hexagonal Al9NiBa (P63/mmc, no. 194); DFT-r2SCAN; energy above the convex hull 16 meV atom⁻¹; E_coh per atom 3.81 eV per atom; DOS at E_F 0.32 per eV per atom; unrenormalised electronic heat capacity coefficient 8.2 mJ/(mol K²); density 3.59 g/cm³
orthorhombic Al2Au2Pd (Cmc21, no. 36); DFT-r2SCAN; energy above the convex hull 51 meV atom⁻¹; E_coh per atom 4.14 eV per atom; DOS at E_F 0.29 per eV per atom; unrenormalised electronic heat capacity coefficient 3.40 mJ/(mol K²); density 11.49 g/cm³; formation enthalpy with spin-orbit coupling -0.532 eV per atom
tetragonal La2CaSe4 (I-42d, no. 122); r2SCAN+rVV10; heat capacity at 50 K and constant volume 69.3 J/(mol K); heat capacity at 100 K and constant volume 131.6 J/(mol K); heat capacity at 200 K and constant volume 161.7 J/(mol K); heat capacity at 298 K and constant volume 168.7 J/(mol K); heat capacity at 600 K and constant volume 172.9 J/(mol K); heat capacity at 1000 K and constant volume 174.3 J/(mol K)
monoclinic Co2PtCuO4 (P2/c, no. 13), under 4 GPa pressure; PBEsol+DMFT; electronic specific-heat coefficient γ 3.840 mJ/(mol K²)
Zr–W–B–P metallic glass (69 at.% Zr, 19 at.% W, 7 at.% B and 5 at.% P); DFT-r2SCAN (remark: a learned potential made the glass); vibrational entropy (300 K) 4.33 k_B per atom; energy of zero-point motion 31.0 meV atom⁻¹
Sr2Au3AlGe4 (P-4m2); DFT-r2SCAN; energy above the convex hull 43 meV atom⁻¹; E_coh per atom 3.81 eV per atom; DOS at E_F 0.27 per eV per atom; unrenormalised electronic heat capacity coefficient 6.3 mJ/(mol K²); density 8.48 g/cm³; formation enthalpy with spin-orbit coupling -0.528 eV per atom
rhombohedral Mn2Pu (R-3m, no. 166); DFT-r2SCAN; energy above the convex hull 0.0 meV atom⁻¹; E_coh per atom 3.35 eV per atom; DOS at E_F 0.59 per eV per atom; unrenormalised electronic heat capacity coefficient 4.14 mJ/(mol K²); density 10.85 g/cm³; formation enthalpy with spin-orbit coupling -0.128 eV per atom; vs measured: Mn2Pu (Cu2Mg type, Fd-3m): density 11.95 g/cm³ (X-ray)
trigonal Cu5Ni (P-3m1, no. 164); PBEsol+DMFT; electronic specific-heat coefficient γ 8.964 mJ/(mol K²)
trigonal SnInSe (P-3m1, no. 164); r2SCAN+rVV10; heat capacity at 50 K and constant volume 33.9 J/(mol K); heat capacity at 100 K and constant volume 56.4 J/(mol K); heat capacity at 200 K and constant volume 69.3 J/(mol K); heat capacity at 298 K and constant volume 72.3 J/(mol K); heat capacity at 600 K and constant volume 74.1 J/(mol K); heat capacity at 1000 K and constant volume 74.7 J/(mol K)
cubic Ga3RuSc (Pm-3m, no. 221); DFT-r2SCAN; energy above the convex hull 0.0 meV atom⁻¹; E_coh per atom 4.38 eV per atom; DOS at E_F 0.26 per eV per atom; unrenormalised electronic heat capacity coefficient 3.05 mJ/(mol K²); density 7.37 g/cm³
Mg2Co2H (P4/mmm), double counting: fixed, bands: pbesol, kelvin: 600; PBEsol+DMFT at 600 K with a fixed double counting; magnetic-ion PDOS normalized to the total DOS at the poorer DMFT gap edge (0 when the gap is absent or determined by a wide band) 0.00 %; electronic heat capacity coefficient by DMFT 39.0 mJ/(mol K²)
CrB-type AlHf; DFT-r2SCAN; heat capacity at 50 K and constant volume 13.4 J/(mol K); heat capacity at 100 K and constant volume 27.6 J/(mol K); heat capacity at 200 K and constant volume 41.0 J/(mol K); heat capacity at 298 K and constant volume 45.4 J/(mol K); heat capacity at 600 K and constant volume 48.6 J/(mol K); heat capacity at 1000 K and constant volume 49.4 J/(mol K)
tetragonal TaIrZnO6 (P42nm, no. 102); DFT-r2SCAN; S_vib at 50 K 11.7 J/(mol K); S_vib at 100 K 44.1 J/(mol K); S_vib at 200 K 114.3 J/(mol K); S_vib at 298 K 175.5 J/(mol K); S_vib at 600 K 309.6 J/(mol K); S_vib at 1000 K 418.5 J/(mol K)
Ni13Ga2 (P-1); DFT-r2SCAN; energy above the convex hull 41 meV atom⁻¹; E_coh per atom 4.52 eV per atom; DOS at E_F 1.02 per eV per atom; unrenormalised electronic heat capacity coefficient 36.0 mJ/(mol K²); density 9.22 g/cm³
tetragonal Al2Ir2CoCrZr2 (P-4m2, no. 115); DFT-r2SCAN; energy above the convex hull 45 meV atom⁻¹; E_coh per atom 5.87 eV per atom; DOS at E_F 0.28 per eV per atom; unrenormalised electronic heat capacity coefficient 5.20 mJ/(mol K²); density 9.78 g/cm³; formation enthalpy with spin-orbit coupling -0.740 eV per atom
hexagonal SrBaAs2 (P-62m, no. 189); r2SCAN+rVV10; S_vib at 50 K 24.8 J/(mol K); S_vib at 100 K 69.2 J/(mol K); S_vib at 200 K 130.0 J/(mol K); S_vib at 298 K 168.0 J/(mol K); S_vib at 600 K 236.8 J/(mol K); S_vib at 1000 K 287.6 J/(mol K)